Simulation summary

PET-OMAD-S (machine-learned potential) gives hexagonal trinickel nitride a cell volume of 75.84 Å³ and a number of atoms in the cell of 8.

r2SCAN predicts that MgPb2TeO6 (space group Fm-3m) has a cell volume (Z = 4) of 509.2 Å³.

LDA gives the scandium aluminum silver selenide Sc2Al3AgSe8 (space group Imm2, No. 44) a cell volume of 622.9 Å³, a number of atoms in the cell of 28 and a volume per atom of 22.25 Å³.

MACE-MPA-0+D3(BJ) (machine-learned potential) predicts that rhombohedral Sb2Se3 (space group R-3m) has a cell volume (hexagonal axes) of 391.8 Å³ and a number of atoms in the cell of 15.

PBEsol predicts that the potassium bismuth ruthenium oxide K2BiRuO6 (space group Fm-3m, No. 225) has a cell volume of 583.1 Å³ and a number of atoms in the cell of 40.

PBEsol predicts that RbScF2Cl2 (space group P4/mmm, No. 123) has a cell volume (6 atoms) of 136.7 Å³.

r²SCAN+rVV10 predicts that NiRhAl2 (space group I-4m2) has a cell volume (8 atoms) of 101.8 Å³.

r2SCAN gives Zr3TiRh2 (space group Fmm2) a cell volume of 459.6 Å³, a number of atoms in the cell of 24 and a volume per atom of 19.15 Å³.

PBEsol gives CsIBrF (space group I4/mmm, No. 139) a cell volume of 556.2 Å³ and a number of formula units Z of 4.

r²SCAN+rVV10 predicts that TaS (space group Cm) has a cell volume of 130.0 Å³ and a number of formula units Z of 4.

PBEsol predicts that manganese disulphide (space group Pnma, No. 62) has a cell volume of 187.4 Å³ and a number of atoms in the cell of 12.

HSE06 gives Hf3TiRh2 (space group P4mm) a cell volume of 106.7 Å³ and a number of atoms in the cell of 6.

MACE-MPA-0 (machine-learned potential) predicts that Y2CoNiB2N2 (space group P-4m2, No. 115) has a cell volume of 90.80 Å³ and a number of formula units Z of 1.

r²SCAN+U predicts that Ba2LaUO6 (space group Fm-3m) has a cell volume (40 atoms) of 727.2 Å³.

PBE gives lithium fluoroborate (space group P-43m, No. 215) a cell volume of 62.64 Å³, a number of atoms in the cell of 6 and a volume per atom of 10.44 Å³.

r2SCAN gives intermetallic WMoRu6 (space group P-6m2, No. 187) a cell volume of 112.1 Å³ and a number of formula units Z of 1.

PBE gives ordered Na0.5Li0.5Ta0.5Nb0.5S3 (space group R3, No. 146) a cell volume (hexagonal axes) of 624.8 Å³ and a number of atoms in the cell of 30.

PBE predicts that ordered K0.8Na0.2Cl (space group C2/m, No. 12) has a cell volume (20 atoms) of 603.0 Å³.

PET-OMat-S (machine-learned potential) predicts that the gadolinium iron oxide Gd3Fe5O12 (space group Ia-3d, No. 230) has a cell volume (Z = 8) of 2013 Å³ and a volume per atom of 12.58 Å³.

MACE-MPA-0 (machine-learned potential) gives LaIrSi3 (space group I4mm) a cell volume of 183.2 Å³ and a number of formula units Z of 2.

PBE predicts that tungsten sulfide selenide (space group R3m, No. 160) has a cell volume (hexagonal axes) of 204.2 Å³ and a number of formula units Z of 3.

r²SCAN-L predicts that calcium silicofluoride (space group Fm-3m, No. 225) has a cell volume of 486.4 Å³ and a number of atoms in the cell of 32.

PBE gives the titanium vanadium molybdenum nitride Ti2VMoN4 (space group Cm, No. 8) a cell volume (Z = 2) of 153.2 Å³.

HSE06 predicts that ordered Na0.5Li0.5CuTe (space group P-4m2, No. 115) has a cell volume (6 atoms) of 123.9 Å³.

BLYP predicts that intermetallic LaRh (space group P21/m, No. 11) has a cell volume (Z = 2) of 102.7 Å³.

PET-OMAD-S (machine-learned potential) gives intermetallic ZrAuAg (space group I4mm, No. 107) a cell volume of 109.2 Å³ and a number of formula units Z of 2.

MACE-MPA-0 (machine-learned potential) gives the silver uranium oxide Ag2UO4 (space group I4/mmm, No. 139) a cell volume of 227.5 Å³, a number of formula units Z of 2 and a volume per atom of 16.25 Å³.

LDA predicts that B4NP2As (space group Pmm2, No. 25) has a cell volume of 82.26 Å³ and a number of atoms in the cell of 8.

r2SCAN predicts that the silver magnesium fluoride AgMgF3 (space group R-3, No. 148) has a cell volume (hexagonal axes) of 399.9 Å³ and a number of formula units Z of 6.

N12 gives intermetallic HfTi4Mn (space group C2/m, No. 12) a cell volume (Z = 2) of 193.6 Å³.

PBEsol gives the zirconium titanium indium carbide ZrTiInC (space group P63mc, No. 186) a cell volume of 130.5 Å³ and a number of formula units Z of 2.

r²SCAN+rVV10 predicts that CaBr2·2H2O (space group C2/m, No. 12) has a cell volume (18 atoms) of 295.0 Å³ and a volume per atom of 16.39 Å³.